Calculated properties

When InAl2P3 [Cmc21] is calculated with r2SCANh, the total magnetic moment is 0.00 μB per formula unit. When ScMoB3 [Cmcm] is calculated with DFT-r2SCAN, the total magnetic moment is 0.00 μB per formula unit. We ran DFT-PBE on Nb6Ni7Ga6 [P-4m2] and found that its total magnetic moment is 0.00 μB per formula unit. When YFe6Ge6 [Cmcm] is calculated with DFT-r2SCAN, the total magnetic moment is 0.00 μB per formula unit. We ran rev-vdW-DF2 on W₂V₂S₅Te₃ [P3m1] (remark: another spin order may be lower) and found that its total magnetic moment is 1.47 μB per formula unit. When Mg8Sc15AlO32 [R-3m] is calculated with r2SCAN0, the total magnetic moment is 0.00 μB per formula unit. When Ta₃GaC₂ [P6₃/mmc] is calculated with DFT-r2SCAN, the total magnetic moment is 0.00 μB per formula unit. When KAg3GaTa3O12 [R-3m] is calculated with DFT-r2SCAN, the total magnetic moment is 2.0 μB per formula unit. When AgNi₇ [P4/mmm] is calculated with vdW-DF-cx (remark: another spin order may be lower), the total magnetic moment is 4.16 μB per formula unit. When ScRh3 [Pm-3m] is calculated with AM05, the total magnetic moment is 0.00 μB per formula unit. We ran DFT-r2SCAN on MgZr₂N₃ [P3̄m1] and found that its total magnetic moment is 0.00 μB per formula unit. When SnTe₂ [P3̄m1] is calculated with DFT-r2SCAN, the total magnetic moment is 0.00 μB per formula unit.